Simulation summary

* WMoRuNi (Pmm2): OFR2 unit cell volume 55.12 Å³, number of formula units Z 1, volume per atom 13.78 Å³
* monoclinic Sr3CaAg8 (No. 5): DFT-PBEsol unit cell volume 575.8 Å³, number of formula units Z 2
* rhombohedral BaPtAuIn (No. 160): AM05 cell volume (hexagonal axes) 311.5 Å³, number of formula units Z 3
* orthorhombic ScCoIr2B2 (No. 66): DFT-r2SCAN volume of the unit cell 288.3 Å³, number of atoms in the cell 24, volume per atom 12.01 Å³
* ZrScRh10 (C2/m): DFT-HSE06 volume of the unit cell (Z = 2) 346.3 Å³
* HfZr2SiO8 (P2/m): SevenNet-l3i5 (machine-learned potential) volume of the conventional unit cell 142.0 Å³, number of atoms in the cell 12
* KYbSiS4 (P21): HSE06+D3 conventional cell volume (Z = 2) 318.6 Å³
* monoclinic CsTaBr6 (No. 15): HSEsol cell volume V 1074 Å³, number of formula units Z 4, volume per atom 33.55 Å³